Calculations on Y2Sc4Al3C3 in C2/c with r²SCAN yield a minimum scandium–carbon bond distance d_min of 2.25 Å, a minimum yttrium–carbon bond distance d_min of 2.51 Å and an Al–Al nearest-neighbor distance of 2.92 Å. With r²SCAN, we obtain for YScMg4 in Immm a Mg–Mg nearest-neighbor distance of 2.97 Å and a minimum yttrium–scandium bond distance d_min of 3.26 Å. Calculations on C10H8Br2N2Zn in P-1 with r2SCAN+rVV10 yield a minimum hydrogen–carbon bond distance d_min of 1.08 Å, a minimum nitrogen–carbon bond distance d_min of 1.33 Å, a minimum nitrogen–zinc bond distance d_min of 2.05 Å and a minimum zinc–bromine bond distance d_min of 2.35 Å. With r²SCAN, we obtain for Mg5ZnO6 in C2/m a minimum magnesium–oxygen bond distance d_min of 2.08 Å and a minimum zinc–oxygen bond distance d_min of 2.13 Å. With r²SCAN, we obtain for V5Al8 in Cm a V–V nearest-neighbor distance of 2.56 Å, a minimum vanadium–aluminum bond distance d_min of 2.59 Å and an Al–Al nearest-neighbor distance of 2.64 Å. With r²SCAN, we obtain for Li2PbGeS4 in I-42m a minimum germanium–sulfur bond distance d_min of 2.22 Å, a minimum lithium–sulfur bond distance d_min of 2.46 Å and a minimum lead–sulfur bond distance d_min of 3.07 Å. With r²SCAN, we obtain for Ni5GeB in P4/mmm a minimum nickel–boron bond distance d_min of 2.10 Å and a minimum nickel–germanium bond distance d_min of 2.45 Å. With r²SCAN, we obtain for Li4Th3Si4 in Immm a Si–Si nearest-neighbor distance of 2.43 Å, a Li–Li nearest-neighbor distance of 2.51 Å, a minimum lithium–silicon bond distance d_min of 2.62 Å, a minimum thorium–silicon bond distance d_min of 3.09 Å and a minimum lithium–thorium bond distance d_min of 3.11 Å. Calculations on SrMgAu11 in C2/m with r²SCAN yield a minimum magnesium–gold bond distance d_min of 2.73 Å, an Au–Au nearest-neighbor distance of 2.76 Å and a minimum strontium–gold bond distance d_min of 3.29 Å. Calculations on La6FeRh2 in P2_1/c with r²SCAN yield a minimum lanthanum–iron bond distance d_min of 2.60 Å and a minimum lanthanum–rhodium bond distance d_min of 2.82 Å. Calculations on Ti5GaSi2 in I4/mcm with r²SCAN yield a Si–Si nearest-neighbor distance of 2.42 Å, a minimum titanium–silicon bond distance d_min of 2.57 Å and a minimum titanium–gallium bond distance d_min of 2.73 Å. With r2SCAN+rVV10, we obtain for Ba2AgP2 in C2/m a P–P nearest-neighbor distance of 2.26 Å, a minimum silver–phosphorus bond distance d_min of 2.53 Å and a minimum barium–phosphorus bond distance d_min of 3.25 Å.